{"compound": "SiTe2 (silicon ditelluride)", "space_group": "No. 14", "method": "DFT (r2SCAN)", "shear modulus G [GPa]": 6, "elastic modulus [GPa]": 14}
{"compound": "Ni2Pd3", "space_group": "No. 15", "method": "DFT (r2SCAN)", "shear modulus G [GPa]": 57}
{"compound": "CaAg2TeSe4", "space_group": "Imma", "method": "DFT (r2SCAN)", "shear modulus G [GPa]": 18.1, "elastic modulus [GPa]": 49.1, "Poisson's ratio σ": 0.36, "mass per unit volume [g/cc]": 6.07, "bulk modulus (K) [GPa]": 56.5, "elastic anisotropy index Aᵁ": 0.30}
{"compound": "LaPdAu4", "space_group": "No. 187", "method": "DFT (r2SCAN)", "shear modulus G [GPa]": 32.8, "elastic modulus [GPa]": 90.6, "Poisson's ratio σ": 0.38, "mass per unit volume [g/cc]": 14, "bulk modulus (K) [GPa]": 127, "elastic anisotropy index Aᵁ": 0.53}
{"compound": "TaPtCu", "space_group": "Imm2", "method": "DFT (r2SCAN)", "shear modulus G [GPa]": 93.1, "elastic modulus [GPa]": 247, "Poisson's ratio σ": 0.33, "mass per unit volume [g/cc]": 16.5, "bulk modulus (K) [GPa]": 237, "elastic anisotropy index Aᵁ": 1.2}
{"compound": "FeInTeO6", "space_group": "P42nm", "method": "r2SCAN+U", "shear modulus G [GPa]": 88.2, "elastic modulus [GPa]": 230, "Poisson's ratio σ": 0.30, "mass per unit volume [g/cc]": 6.28, "bulk modulus (K) [GPa]": 190, "elastic anisotropy index Aᵁ": 1.2}
{"compound": "V2SiO5", "space_group": "No. 70", "method": "r2SCAN+U", "shear modulus G [GPa]": 73, "elastic modulus [GPa]": 195}
{"compound": "LaPdGa2Al", "space_group": "No. 119", "method": "DFT (r2SCAN)", "shear modulus G [GPa]": 40.7, "elastic modulus [GPa]": 107, "Poisson's ratio σ": 0.31, "mass per unit volume [g/cc]": 6.94, "bulk modulus (K) [GPa]": 94.3, "elastic anisotropy index Aᵁ": 0.20}
{"compound": "Ba2MgAg4Zn3", "space_group": "P-4m2", "method": "DFT (r2SCAN)", "shear modulus G [GPa]": 9.6, "elastic modulus [GPa]": 26.9, "Poisson's ratio σ": 0.40, "mass per unit volume [g/cc]": 6.41, "bulk modulus (K) [GPa]": 47.0, "elastic anisotropy index Aᵁ": 2.8}
{"compound": "CoGaSn", "space_group": "No. 139", "method": "DFT (r2SCAN)", "shear modulus G [GPa]": 57.7, "elastic modulus [GPa]": 147, "Poisson's ratio σ": 0.27, "mass per unit volume [g/cc]": 8.54, "bulk modulus (K) [GPa]": 105, "elastic anisotropy index Aᵁ": 0.47}
{"compound": "YPtSe", "space_group": "No. 129", "method": "r2SCAN+rVV10", "shear modulus G [GPa]": 38, "elastic modulus [GPa]": 101}
{"compound": "SiB2O5", "space_group": "No. 19", "method": "DFT (r2SCAN)", "shear modulus G [GPa]": 94, "elastic modulus [GPa]": 223}
{"compound": "BaIn2Te2Se2", "space_group": "No. 66", "method": "r2SCAN+rVV10", "shear modulus G [GPa]": 15.8, "elastic modulus [GPa]": 39.7, "Poisson's ratio σ": 0.26, "mass per unit volume [g/cc]": 5.33, "bulk modulus (K) [GPa]": 26.6, "elastic anisotropy index Aᵁ": 0.32}
{"compound": "AgCuZnSiTe4", "space_group": "No. 82", "method": "r2SCAN+rVV10", "shear modulus G [GPa]": 21, "elastic modulus [GPa]": 57}
{"compound": "monoclinic sodium antimony disulfide", "experiment": "NaSbS2 (β, NaCl type, high-temperature modification, Fm-3m): density = 3.54 g/cm³ (directly measured, not X-ray density)", "method": "DFT (r2SCAN)", "shear modulus G [GPa]": 15.9, "elastic modulus [GPa]": 39.8, "Poisson's ratio σ": 0.25, "mass per unit volume [g/cc]": 3.56, "bulk modulus (K) [GPa]": 24.6, "elastic anisotropy index Aᵁ": 1.3}
{"compound": "BaPt5Ge2", "space_group": "No. 71", "method": "DFT (r2SCAN)", "shear modulus G [GPa]": 56.6, "elastic modulus [GPa]": 150, "Poisson's ratio σ": 0.33, "mass per unit volume [g/cc]": 14.2, "bulk modulus (K) [GPa]": 142, "elastic anisotropy index Aᵁ": 0.51}
{"compound": "SrMgAl", "space_group": "No. 74", "method": "DFT (r2SCAN)", "shear modulus G [GPa]": 27.4, "elastic modulus [GPa]": 66.1, "Poisson's ratio σ": 0.20, "mass per unit volume [g/cc]": 2.85, "bulk modulus (K) [GPa]": 37.2, "elastic anisotropy index Aᵁ": 0.14}
{"compound": "InGaSb2", "space_group": "C2/m", "method": "r2SCAN+rVV10", "shear modulus G [GPa]": 23, "elastic modulus [GPa]": 59}
{"compound": "LiY6S8", "space_group": "No. 225", "method": "DFT (r2SCAN)", "shear modulus G [GPa]": 53, "elastic modulus [GPa]": 132}
{"compound": "Ca4ScZn5", "space_group": "No. 123", "method": "DFT (r2SCAN)", "shear modulus G [GPa]": 28.1, "elastic modulus [GPa]": 69.2, "Poisson's ratio σ": 0.23, "mass per unit volume [g/cc]": 3.84, "bulk modulus (K) [GPa]": 42.7, "elastic anisotropy index Aᵁ": 0.89}
{"compound": "LaPt2InSi", "space_group": "No. 129", "method": "DFT (r2SCAN)", "shear modulus G [GPa]": 35.1, "elastic modulus [GPa]": 96.5, "Poisson's ratio σ": 0.38, "mass per unit volume [g/cc]": 11, "bulk modulus (K) [GPa]": 129, "elastic anisotropy index Aᵁ": 0.71}
{"compound": "LiBePS4", "space_group": "No. 82", "method": "DFT (r2SCAN)", "shear modulus G [GPa]": 23, "elastic modulus [GPa]": 58}
{"compound": "Ba2PdCu3Ge4", "space_group": "P-4m2", "method": "DFT (r2SCAN)", "shear modulus G [GPa]": 31.9, "elastic modulus [GPa]": 81.6, "Poisson's ratio σ": 0.28, "mass per unit volume [g/cc]": 7.01, "bulk modulus (K) [GPa]": 61.1}
{"compound": "Sc2AsO2", "space_group": "No. 139", "method": "DFT (r2SCAN)", "shear modulus G [GPa]": 28, "elastic modulus [GPa]": 76}
{"compound": "Pt5Si2", "space_group": "No. 15", "method": "DFT (r2SCAN)", "shear modulus G [GPa]": 33, "elastic modulus [GPa]": 94}
{"compound": "YNiRhB2C", "space_group": "No. 119", "method": "DFT (r2SCAN)", "shear modulus G [GPa]": 86.3, "elastic modulus [GPa]": 228, "Poisson's ratio σ": 0.32, "mass per unit volume [g/cc]": 6.86, "bulk modulus (K) [GPa]": 209, "elastic anisotropy index Aᵁ": 0.69}
{"compound": "NaNiF3", "space_group": "Pnma", "method": "DFT (r2SCAN)", "shear modulus G [GPa]": 39, "elastic modulus [GPa]": 101}
{"compound": "Pd2AgGa2", "space_group": "No. 127", "method": "DFT (r2SCAN)", "shear modulus G [GPa]": 44.0, "elastic modulus [GPa]": 120, "Poisson's ratio σ": 0.36, "mass per unit volume [g/cc]": 9.93, "bulk modulus (K) [GPa]": 141, "elastic anisotropy index Aᵁ": 0.21}
{"compound": "Cu2GaSe2S", "space_group": "No. 9", "method": "DFT (r2SCAN)", "shear modulus G [GPa]": 26.7, "elastic modulus [GPa]": 71.7, "Poisson's ratio σ": 0.34, "mass per unit volume [g/cc]": 5.31, "bulk modulus (K) [GPa]": 76.4, "elastic anisotropy index Aᵁ": 1.0}
{"compound": "Sr2Al2SiO7", "space_group": "No. 35", "method": "DFT (r2SCAN)", "shear modulus G [GPa]": 55, "elastic modulus [GPa]": 140}
{"compound": "Y2Si7O2", "space_group": "R-3m", "method": "DFT (r2SCAN)", "shear modulus G [GPa]": 69, "elastic modulus [GPa]": 169}
{"compound": "Zr4VZn3", "space_group": "No. 123", "method": "DFT (r2SCAN)", "shear modulus G [GPa]": 48.9, "elastic modulus [GPa]": 128, "Poisson's ratio σ": 0.31, "mass per unit volume [g/cc]": 6.80, "bulk modulus (K) [GPa]": 112, "elastic anisotropy index Aᵁ": 1.2}